Computed values

Calculations on tetragonal Cu$_{2}$NiPt (I4/mmm, #139) with LDA yield a volume of the conventional unit cell of 94.33 Å³, a number of atoms in the cell of 8 and a volume per atom of 11.79 Å³.

Calculations on trigonal As$_{4}$Ga$_{3}$In (P3m1, #156) with GFN1-xTB (tight binding) yield a volume of the unit cell of 194.6 Å³ and a number of formula units Z of 1.

With r2SCAN, we obtain for tetragonal InRu$_{2}$V (P4/mmm, #123) a volume of the unit cell (Z = 1) of 59.52 Å³.

Calculations on orthorhombic MoW$_{3}$Zr$_{6}$ (Amm2, #38) with r2SCAN yield a unit cell volume of 396.5 Å³ and a number of atoms in the cell of 20.

With r2SCAN, we obtain for CuNbO3 (P-1) a volume of the unit cell (Z = 4) of 288.4 Å³ and a volume per atom of 14.42 Å³.

Calculations on orthorhombic Au$_{3}$Sn (Pmmn, #59) with HSE06 yield a volume of the conventional unit cell of 152.6 Å³ and a number of formula units Z of 2.

With r²SCAN+rVV10, we obtain for HgCd3Se3Te (P3m1) a cell volume of 239.8 Å³ and a number of atoms in the cell of 8.

With r2SCAN, we obtain for tetragonal F$_{48}$SbSn$_{8}$Ti$_{7}$ (P4/mmm, #123) a unit cell volume of 2519 Å³ and a number of atoms in the cell of 128.

With r2SCAN, we obtain for monoclinic CsSc$_{5}$Se$_{8}$ (C2/m, #12) a unit-cell volume (28 atoms) of 733.3 Å³.

Calculations on tetragonal GeNaO (I4/mmm, #139) with PBEsol yield a unit-cell volume of 194.5 Å³, a number of atoms in the cell of 12 and a volume per atom of 16.20 Å³.

With PBE, we obtain for monoclinic HfMn$_{4}$Rh$_{6}$Ti (C2/m, #12) a unit cell volume of 355.4 Å³, a number of formula units Z of 2 and a volume per atom of 14.81 Å³.

With HSE06, we obtain for tetragonal BCo$_{2}$In$_{2}$La (P4/mmm, #123) (remark: doubtful) a unit-cell volume of 106.8 Å³ and a number of formula units Z of 1.